DFT results

TaRhCuPt₃ (R3m); PET-OMat-S (machine-learned potential); cell volume V (hexagonal axes, 18 atoms) 279.2 Å³
tetragonal TlSe; PET-OMat-S (machine-learned potential); unit-cell volume 486.2 Å³; number of atoms in the cell 16
RbLi₂ScSb₂ (P3̄m1); DFT-LDA; unit-cell volume 151.0 Å³; number of formula units Z 1
MgCuInSn (P3m1); SOGGA; unit cell volume (4 atoms) 85.51 Å³